LiAlCl4 in I-4 by HSE -> computed band gap Eg 7.11 eV
BaTaP2O8 in C2/m by r²SCAN -> computed band gap Eg 0.94 eV